First-principles data

Hg7Cd8ReTe8S8 (P1, No. 1)
functional: r²SCAN+rVV10
unit cell volume (32 atoms): 928.6 Å³

NbVZr2Ti4As4 (Amm2)
functional: PBEsol
cell volume V: 391.5 Å³
number of atoms in the cell: 24
volume per atom: 16.31 Å³

NbW2AlN4 (P3m1)
functional: mBEEF
cell volume V: 92.57 Å³
number of formula units Z: 1

barium tetraborate (C2, No. 5)
functional: PBE
cell volume V (24 atoms): 218.9 Å³

LuSbSe (I4/mmm, No. 139)
functional: PBEsol
volume of the conventional unit cell (12 atoms): 284.2 Å³
volume per atom: 23.68 Å³

TiNbCo2Cu (Pmc21)
functional: SOGGA
volume of the conventional unit cell (10 atoms): 130.9 Å³
volume per atom: 13.09 Å³

vanadium disilicide (Fm-3m, No. 225)
functional: r2SCAN
volume of the conventional unit cell (12 atoms): 191.9 Å³

V2SSeTe2 (P3m1)
functional: PBE+D3(BJ)
cell volume V: 122.6 Å³
number of atoms in the cell: 6

MoReSn2S8 (P3m1, No. 156)
functional: PBE+D3(BJ)
cell volume (Z = 1): 235.0 Å³

GaAlSb2 (P3m1, No. 156)
functional: PBE+D3(BJ)
conventional cell volume: 115.6 Å³
number of formula units Z: 1

caesium tellurite (P-3, No. 147)
functional: r2SCAN
cell volume V (Z = 2): 319.6 Å³
volume per atom: 26.63 Å³

AgPS (Pnma)
functional: PET-OMat-S (machine-learned potential)
volume of the conventional unit cell (12 atoms): 255.3 Å³